compound & symmetry & case & theory & remark & result & experimental value \\
\hline
Hg3SbAsS3 & #143 & - & r2SCAN+rVV10 & - & ρ 7.14 g/cm^3; decomposition energy (negative if stable) 55 meV per atom; cohesion energy 2.32 eV/atom & Hg3SbAsS3 (tvalchrelidzeite, P21): density = 7.505 g/cm³ (X-ray density) \\
mercury(I) monofluorophosphate (Hg2PO3F) & #8 & - & DFT-r2SCAN & - & electronic part of the relative permittivity (ε_el) 3.74 & - \\
YPd5Al2 & #139 & - & DFT-r2SCAN & - & theoretical bandgap 0.00 eV & - \\
Pb7S6Se & #12 & -1% uniaxial strain along [001] & mBJ & doubtful & m_h* (harmonic average over directions) 0.184 mₑ & - \\
Au2Ga2Sb & #139 & - & DFT-r2SCAN & - & net magnetization 0.00 Bohr magnetons per atom & - \\
VCoB2 & #119 & - & PET-OMat-S (machine-learned potential) & - & ΔH_f -0.59 eV/atom & - \\
RbFeS2 & #5 & - & DFT-r2SCAN & - & ρ 3.27 g/cm^3; decomposition energy (negative if stable) 128 meV per atom; cohesion energy 3.76 eV/atom & RbFeS2 (C2/c): density = 3.21 g/cm³ (X-ray density, X-ray diffraction) \\
ZrVC2 & #123 & - & DFT (LDA) & - & DOS near E_F (about ±0.2 eV) 0.458 states/eV per atom; mean magnitude of the group velocity on the Fermi surface 4.101 10⁵ m/s; arithmetic mean of the Voigt and Reuss shear moduli 189.6 GPa; Hill Young's modulus E_H 461.2 GPa; single-crystal elastic constant C11 510.4 GPa; single-crystal elastic constant C12 181.5 GPa & - \\
ZnTe & F-43m & +0.8% uniaxial strain along [001] & RPBE & - & theoretical bandgap 1.04 eV & unstrained ZnTe (F-43m): band gap = 2.26 eV (bulk) \\
Ba3TiGe2O9 & #15 & - & DFT-HSE06 & - & theoretical bandgap 5.59 eV & - \\
K7Li3Au2 & Amm2 & - & DFT-r2SCAN & - & ΔH_f -0.14 eV/atom & - \\
spinel zinc silicate & - & - & DFT-PBEsol & - & theoretical bandgap 2.50 eV & Zn2SiO4 (willemite, R-3): band gap = 5.4 eV \\